First-principles data

Ca$_{2}$CoVO$_{6}$ (space group P2$_{1}$/c, No. 14) by r2SCAN+U => conventional cell volume (Z = 2) 204.6 Å³, volume per atom 10.23 Å³
In$_{2}$NP (space group P3m1, No. 156) by r2SCAN meta-GGA => unit cell volume 81.49 Å³, number of formula units Z 1, volume per atom 20.37 Å³
CsCdHgGaSe$_{4}$ (space group C2, No. 5) by SevenNet-0 (machine-learned potential) => cell volume 530.6 Å³, number of formula units Z 2
ordered In$_{0.5}$Ga$_{0.5}$N (space group P3m1, No. 156) by DFT (PBEsol) => unit cell volume 53.59 Å³, number of atoms in the cell 4